Calculated properties

1. Nb₃VS₈ [P6̄m2, hexagonal]: r2SCAN+D3(BJ) elastic stiffness c13 10.48 GPa, elastic stiffness c33 48.60 GPa, elastic stiffness c44 13.35 GPa, maximum atom-resolved spin moment 1.072 Bohr magnetons, ν_H 0.248
2. Ni₃CuAl₃ [R3m, rhombohedral], (112̄0)-oriented surface, 6.7 Å thick film: DFT-r2SCAN work function 4.35 eV
3. BaNiBi₂ [Cmcm, orthorhombic]: r2SCAN+rVV10 bandgap calculated with spin–orbit coupling (SOC) 0.00 eV
4. Ta4WMoPt2 [Amm2]: DFT-PBEsol (remark: without LO-TO splitting) top zone-centre optical mode 222 cm^-1
5. NaIn₂UBr₆ [R3, rhombohedral]: DFT-HSE06 maximum absolute local magnetic moment on U (atomic-sphere integration) 2.78 Bohr magnetons
6. SrV(BO₃)₂ [P1̄, triclinic]: r2SCAN+U average electron effective mass 4.70 m_e
7. C₁₆H₁₂I₂ [R3̄m, rhombohedral]: r2SCAN+rVV10 EFG tensor eigenvalue V_zz for I 94.0 ×10²¹ V/m², quadrupole asymmetry parameter for iodine 0.00, magnitude of e²qQ/h at the I site 1564 MHz, position of the highest-frequency peak in the iodine NQR spectrum 469 MHz
8. ZnC₂O₄·2H₂O [C2/c, monoclinic]: r2SCAN+rVV10 EFG tensor eigenvalue V_zz for Zn 3.45 ×10²¹ V/m², quadrupole asymmetry parameter for zinc 0.64, magnitude of e²qQ/h at the Zn site 10.2 MHz, position of the highest-frequency peak in the zinc NQR spectrum 2.86 MHz, EFG tensor eigenvalue V_zz for C 3.61 ×10²¹ V/m², quadrupole asymmetry parameter for carbon 0.29
9. P21/m TaSe3(10-2) on Cmc21 Ag2GeS3(100): r2SCAN+rVV10 (remark: this method failed a lab check: work of separation) separation work 0.14 J/m^2
10. Sr₂Pd₅Zn₄ [Fmmm, orthorhombic]: DFT-r2SCAN imaginary part of the dielectric constant due to interband transitions at 0.5 eV 60, imaginary part of the dielectric constant due to interband transitions at 0.75 eV 36, imaginary part of the dielectric constant due to interband transitions at 1 eV 28, imaginary part of the dielectric constant due to interband transitions at 1.25 eV 24, imaginary part of the dielectric constant due to interband transitions at 1.5 eV 19, imaginary part of the dielectric constant due to interband transitions at 2 eV 14
11. ordered W₀.₅Mo₀.₅Ru [P4/mmm, tetragonal]: MS2 N(E) within ~0.2 eV of E_F 0.992 states/eV per atom, avg. Fermi velocity v_F 5.368 10⁵ m/s
12. RbNa₂Cu₃As₂ [R3̄m, rhombohedral]: DFT-r2SCAN Cu–As nearest-neighbor distance 2.35 Å, Na–As nearest-neighbor distance 3.09 Å, Rb–As nearest-neighbor distance 3.53 Å
13. Ba₂Mg(BO₃)₂ [R3̄m, rhombohedral], vacancy on the O sublattice: r2SCAN with HSE06 band edges trap level E_t − E_v (2+/+) 2.59 eV, trap depth E_c − E_t (2+/+) 4.02 eV, trap level E_t − E_v (+/0) 3.29 eV, trap depth E_c − E_t (+/0) 3.32 eV, trap level E_t − E_v (0/-) 5.18 eV, trap depth E_c − E_t (0/-) 1.42 eV
14. InGa2Te2Se [Cm]: PET-MAD-S 1.6+D3(BJ) (machine-learned potential) lowest zone-center optical phonon frequency (negative if imaginary) 37.56 cm^-1
15. ordered AgTe₀.₅S₁.₅ [Cc, monoclinic]: DFT-r2SCAN maximum polar-mode LO frequency ω_LO 367 cm^-1
16. BaLaBi₂S₆ [P2₁/c, monoclinic], (011)-oriented surface, outermost layer S, subsurface S and Bi, from the bulk band edges: r2SCAN+rVV10 VBM depth below vacuum 4.50 eV
17. CaIn₂F₈ [C2/m, monoclinic]: DFT-HSE06 calculated electronic band gap 6.41 eV
18. BaCuSbTe₃ [P2₁/m, monoclinic]: r2SCAN+rVV10 shifted to the HSE06 gap refractive index extrapolated to infinite wavelength 3.48, high-frequency relative permittivity 12.1, refractive index n (λ = 589 nm) 4.57, birefringence Δn at long wavelengths 0.263, 589 nm birefringence 0.887, direct optical absorption onset E_onset at 1 μm⁻¹ 1.51 eV
19. BaMg₃Sn₂ [C2/m, monoclinic], hole carriers: HSE06 + spin-orbit coupling thermoelectric power at 900 K and a carrier density of 1e+18 cm⁻³ 20 uV/K, thermoelectric power at 900 K and a carrier density of 1e+19 cm⁻³ 20 uV/K, thermoelectric power at 900 K and a carrier density of 1e+20 cm⁻³ 22 uV/K, thermoelectric power at 900 K and a carrier density of 1e+21 cm⁻³ 31 uV/K
20. ordered Bi₂Se₂.₅S₀.₅ [C2/m, monoclinic]: r2SCAN + spin-orbit coupling (remark: The undoped crystal's own electrons and holes change the coefficient by 10 μV/K or more up to 10²⁰ per cm³ at 300 K, up to 10²¹ at 600 K and up to 10²¹ at 900 K, and the second set's often at heavier doping and lower temperature too. Those values, of which some even have their sign reversed, hang on the overlap, and on giving electrons and holes the same relaxation time. r2SCAN can close a real gap. HSE06 gives these bands a gap of 0.07 eV) Seebeck coefficient S of the undoped material at 300 K along the principal axis of lowest conductivity 73 uV/K, Seebeck coefficient S of the undoped material at 600 K along the principal axis of lowest conductivity 114 uV/K, Seebeck coefficient S of the undoped material at 900 K along the principal axis of lowest conductivity 126 uV/K
21. Pt₆In₂BP [I4mm, tetragonal]: DFT-r2SCAN elastic stiffness constant C11 293 GPa, elastic stiffness constant C12 68.6 GPa, elastic stiffness constant C13 88.6 GPa, elastic stiffness constant C33 156 GPa, elastic stiffness constant C44 28.4 GPa, elastic stiffness constant C66 22.6 GPa
22. Tl₃Pu₂TiSe₆ [C2/m, monoclinic]: r2SCAN+rVV10 E_form -1.25 eV/atom
23. Y₃Ni₆Zn₅ [Immm, orthorhombic], (011)-oriented surface, spin-paired calculation: DFT-r2SCAN work function 3.87 eV
24. BeHg₃S₄ [I4̄2m, tetragonal], (100)-oriented surface, 11.2 Å thick film: N12 (remark: doubtful: it includes the strain energy of another functional's geometry) surface energy σ 0.43 J/m^2